Computed values

| compound | space group | case | method | remark | result |
|---|---|---|---|---|---|
| GeSi2As3 | C2/m, No. 12 | - | r2SCAN+rVV10 | - | ΔEf -0.09 eV per atom |
| GaSb3N3As | P3m1 | - | PET-OMAD-S (machine-learned potential) | doubtful: the cell is unstable against strain in DFT | second-order elastic constant C44 25.51 GPa; Poisson's ratio (Hill) 0.309; longitudinal wave velocity of the polycrystalline aggregate 3.680 km/s; transverse sound velocity vt of the polycrystalline aggregate 1.933 km/s; Debye temperature (elastic) 242.0 K |
| SbTe5 | P2/m, No. 10 | +3% biaxial strain parallel to (001), zero out-of-plane strain | HSE06 | - | calculated band gap 0.00 eV |
| CuAu4Zn2Sn | R-3m | - | r2SCAN | - | Bader volume averaged over Cu sites 11.2 Å³; Bader volume averaged over Au sites 20.9 Å³; Bader volume averaged over Zn sites 11.8 Å³; Bader volume averaged over Sn sites 20.1 Å³ |
| hexagonal Mg(0001)/post-perovskite CaPtO3(010) junction, lattice match 2 | - | - | r2SCAN+rVV10 | this method failed a lab check: work of separation | work of separation 5.21 J m-2 |
| Fm-3m HfO2(110) on F-43m SiGe(110) | - | - | r2SCAN+rVV10 | - | work of separation 1.36 J m-2; minimum distance across the interface d_min 1.66 Å; interface dipole potential -1.32 eV |
| Ca2HfIr3 | P63/mmc | neutral Hf vacancy, 36-atom cell | TM | - | average DOS within approximately ±0.4 eV of the Fermi level 0.678 states/eV per atom |
| ordered Sc2Te0.5Se0.5 | P21/m, No. 11 | - | r2SCAN | - | 4p-projected electron count per Se site in the occupied bands 4.6; Se 4p-band center vs. EF (occupied states) -5.27 eV |
| Cu2MgSnTe4 | I-4, No. 82 | F(Te) | r2SCAN+rVV10 with HSE06 band edges | further charges may be stable | zero-phonon line for electron capture in charge state +1 0.36 eV; dFC (electron capture, initial charge state +1) 0.40 eV; ⟨ħω⟩ (e⁻ capture, initial q = +1) 17 meV; lower bound on the Huang–Rhys factor S for electron capture in charge state +1 23.8; classical ΔEb for nonradiative electron capture at charge +1 0.00 eV |
| LaPdGa2Si | I4mm, No. 107 | - | PET-MAD-S 1.6 (machine-learned potential) | - | VRH shear modulus G 42.73 GPa; E_Hill 109.6 GPa; second-order elastic constant C11 128.0 GPa; second-order elastic constant C12 50.64 GPa; second-order elastic constant C13 66.27 GPa; second-order elastic constant C33 137.1 GPa |
| Rb8Au5Br | I-4, No. 82 | - | r2SCAN | - | EFG Vzz (Br) 1.21 ×10²¹ V/m²; η of the EFG at Br 0.00; size of the Br NMR quadrupolar coupling CQ 9.02 MHz; highest-frequency Br NQR line 4.51 MHz |
| In6P4AsSb | P3m1 | - | LAK | doubtful: it includes the strain energy of another functional's geometry | ΔEf -0.39 eV per atom |